Calculated properties

1. Cs$_2$CoF$_6$ (caesium hexafluorocobaltate(IV)) in Fm$\bar{3}$m, no. 225: GGA-PBEsol (remark: doubtful) volume of the unit cell 691.2 Å³, number of formula units Z 4
2. GeSc$_4$Te$_7$ in P$\bar{3}$m1, no. 164: optB88-vdW unit cell volume 359.1 Å³, number of atoms in the cell 12
3. Heusler Ru$_2$NbSn: GGA-PBEsol volume of the unit cell 252.2 Å³, number of atoms in the cell 16
4. Y$_2$C$_3$N$_6$ in C2/m, no. 12: LDA volume of the unit cell 264.3 Å³, number of formula units Z 2, volume per atom 12.01 Å³